GeSb2Te4 (R3m) | rev-vdW-DF2 | volume of the unit cell (hexagonal axes): 654.4 Å³ | number of formula units Z: 3
LiFeSi2O6 pyroxene (C2/c, monoclinic) | r2SCAN meta-GGA (remark: not the ground state) | volume of the unit cell (40 atoms): 419.2 Å³
cubic YAuAgAl (F-43m, cubic) | PET-OMAD-S (machine-learned potential) | volume of the unit cell: 304.8 Å³ | number of formula units Z: 4
monoclinic ordered Mg0.125Cd0.375Zn0.5O (Pm, monoclinic) | MACE-MPA-0 (machine-learned potential) | volume of the unit cell (16 atoms): 223.9 Å³